Computed values

crystal, symmetry, theory, remark, result
Sc3Ti4, P63/m, r²SCAN, -, stiffness matrix element C11 119 GPa; stiffness matrix element C12 58.5 GPa; stiffness matrix element C13 47.5 GPa; stiffness matrix element C33 129 GPa; stiffness matrix element C44 39.9 GPa
TiNb3O6, R-3, r2SCAN+U, -, stiffness matrix element C11 263 GPa; stiffness matrix element C12 110 GPa; stiffness matrix element C13 116 GPa; stiffness matrix element C33 264 GPa; stiffness matrix element C44 97.8 GPa; stiffness matrix element C14 25.9 GPa
Al1 Cr1 Ta1, No. 38, r²SCAN, -, stiffness matrix element C44 123 GPa; stiffness matrix element C55 84.2 GPa; stiffness matrix element C66 78.5 GPa
VO2, Pbca, r2SCAN+U, -, stiffness matrix element C44 116 GPa; stiffness matrix element C55 97.9 GPa; stiffness matrix element C66 124 GPa
Cs1 Sb1 Sn1, No. 186, r2SCAN+rVV10, -, stiffness matrix element C11 42.1 GPa; stiffness matrix element C12 18.2 GPa; stiffness matrix element C13 15.2 GPa; stiffness matrix element C33 41.1 GPa; stiffness matrix element C44 17.0 GPa
Ni5 P3 Sr1, No. 63, r²SCAN, -, stiffness matrix element C44 57.0 GPa; stiffness matrix element C55 87.3 GPa; stiffness matrix element C66 74.1 GPa
Pd2AgZn5, I4/mmm, r²SCAN, elastically unstable, stiffness matrix element C11 201 GPa; stiffness matrix element C12 52.7 GPa; stiffness matrix element C13 117 GPa; stiffness matrix element C33 142 GPa; stiffness matrix element C44 61.6 GPa; stiffness matrix element C66 -4.3 GPa
Na2CO3 (disodium carbonate), No. 194, r²SCAN, elastically unstable, stiffness matrix element C11 124 GPa; stiffness matrix element C12 45.5 GPa; stiffness matrix element C13 28.8 GPa; stiffness matrix element C33 52.1 GPa; stiffness matrix element C44 -36.1 GPa
C11H6O4, No. 2, r2SCAN+rVV10, -, stiffness matrix element C24 2.6 GPa; stiffness matrix element C25 -1.7 GPa; stiffness matrix element C26 1.0 GPa; stiffness matrix element C34 -8.7 GPa; stiffness matrix element C35 -3.5 GPa; stiffness matrix element C36 1.3 GPa
Ge1 Na2 Zn1, No. 63, r²SCAN, -, stiffness matrix element C11 57.9 GPa; stiffness matrix element C12 4.8 GPa; stiffness matrix element C13 7.0 GPa; stiffness matrix element C22 58.1 GPa; stiffness matrix element C23 24.0 GPa; stiffness matrix element C33 52.5 GPa
C9H8MgN2O6, No. 9, r2SCAN+rVV10, -, stiffness matrix element C11 49.2 GPa; stiffness matrix element C12 34.9 GPa; stiffness matrix element C13 19.2 GPa; stiffness matrix element C22 75.5 GPa; stiffness matrix element C23 4.9 GPa; stiffness matrix element C33 24.6 GPa
CuInHfS3, P21/m, r²SCAN, -, stiffness matrix element C44 27.4 GPa; stiffness matrix element C55 25.1 GPa; stiffness matrix element C66 21.8 GPa; stiffness matrix element C15 3.6 GPa; stiffness matrix element C25 3.6 GPa; stiffness matrix element C35 17.2 GPa
Al1 Ca1 Ga2 Zn1, No. 119, r²SCAN, -, stiffness matrix element C11 138 GPa; stiffness matrix element C12 25.9 GPa; stiffness matrix element C13 31.4 GPa; stiffness matrix element C33 163 GPa; stiffness matrix element C44 58.3 GPa; stiffness matrix element C66 37.7 GPa
Cu3 Ge4 Pd1 Y2, No. 115, r²SCAN, -, stiffness matrix element C11 153 GPa; stiffness matrix element C12 78.4 GPa; stiffness matrix element C13 97.4 GPa; stiffness matrix element C33 163 GPa; stiffness matrix element C44 35.5 GPa; stiffness matrix element C66 43.8 GPa
Ti2Nb3B6, Cmmm, r²SCAN, -, stiffness matrix element C11 571 GPa; stiffness matrix element C12 98.2 GPa; stiffness matrix element C13 148 GPa; stiffness matrix element C22 536 GPa; stiffness matrix element C23 130 GPa; stiffness matrix element C33 478 GPa
Nb5 Ta1, No. 65, r²SCAN, -, stiffness matrix element C44 17.3 GPa; stiffness matrix element C55 25.8 GPa; stiffness matrix element C66 59.5 GPa
Ba2Au2In, C2/c, r²SCAN, -, stiffness matrix element C46 -1.0 GPa
Ga1 Ho1, No. 63, r²SCAN, -, stiffness matrix element C44 47.0 GPa; stiffness matrix element C55 77.2 GPa; stiffness matrix element C66 45.2 GPa
ScPd3Zn2, Cmmm, r²SCAN, -, stiffness matrix element C44 74.5 GPa; stiffness matrix element C55 42.5 GPa; stiffness matrix element C66 77.8 GPa
Ge1 Pt1 Si2 Sr1, No. 107, r²SCAN, -, stiffness matrix element C11 159 GPa; stiffness matrix element C12 63.5 GPa; stiffness matrix element C13 66.6 GPa; stiffness matrix element C33 170 GPa; stiffness matrix element C44 57.0 GPa; stiffness matrix element C66 45.6 GPa
Ga3 In4 Sr1, No. 123, r²SCAN, -, stiffness matrix element C11 53.0 GPa; stiffness matrix element C12 53.0 GPa; stiffness matrix element C13 33.2 GPa; stiffness matrix element C33 87.6 GPa; stiffness matrix element C44 29.1 GPa; stiffness matrix element C66 14.0 GPa
N2 O3 Ti3, No. 8, r²SCAN, -, stiffness matrix element C46 0.1 GPa
metascolecite (CaAl2Si3O10·2H2O), -, r²SCAN, -, stiffness matrix element C11 114 GPa; stiffness matrix element C12 39.8 GPa; stiffness matrix element C13 33.6 GPa; stiffness matrix element C22 82.2 GPa; stiffness matrix element C23 35.9 GPa; stiffness matrix element C33 97.5 GPa
Ga1 La1 Pd4, No. 65, r²SCAN, -, stiffness matrix element C44 26.0 GPa; stiffness matrix element C55 63.5 GPa; stiffness matrix element C66 35.3 GPa
C6H10Cl6O2, No. 14, r2SCAN+rVV10, -, stiffness matrix element C46 -0.5 GPa
Ba2 Bi1 In1 Se5, No. 36, r2SCAN+rVV10 and r2SCAN, -, stiffness matrix element C44 18.0 GPa; stiffness matrix element C55 34.4 GPa; stiffness matrix element C66 22.9 GPa
Sr2GaSbO6, Fm-3m, r²SCAN, -, stiffness matrix element C11 289 GPa; stiffness matrix element C12 113 GPa; stiffness matrix element C44 117 GPa
Co1 Pd2 Se2, No. 72, r²SCAN, -, stiffness matrix element C44 44.5 GPa; stiffness matrix element C55 40.5 GPa; stiffness matrix element C66 44.2 GPa
Cl8 H2 Na1 Re1, No. 2, r2SCAN+rVV10, -, stiffness matrix element C44 2.9 GPa; stiffness matrix element C55 7.8 GPa; stiffness matrix element C66 3.7 GPa; stiffness matrix element C14 -0.8 GPa; stiffness matrix element C15 0.6 GPa; stiffness matrix element C16 -1.2 GPa
Ga6 Mn2 Sc3, No. 62, r²SCAN, -, stiffness matrix element C11 150 GPa; stiffness matrix element C12 67.2 GPa; stiffness matrix element C13 54.4 GPa; stiffness matrix element C22 165 GPa; stiffness matrix element C23 41.6 GPa; stiffness matrix element C33 142 GPa
NaNb3O8 (sodium triniobate), No. 59, r²SCAN, -, stiffness matrix element C11 229 GPa; stiffness matrix element C12 52.1 GPa; stiffness matrix element C13 35.0 GPa; stiffness matrix element C22 137 GPa; stiffness matrix element C23 39.5 GPa; stiffness matrix element C33 67.4 GPa
HgBiAs, P3m1, r2SCAN+rVV10, -, stiffness matrix element C11 65.8 GPa; stiffness matrix element C12 12.8 GPa; stiffness matrix element C13 22.5 GPa; stiffness matrix element C33 31.5 GPa; stiffness matrix element C44 14.1 GPa; stiffness matrix element C14 -12.4 GPa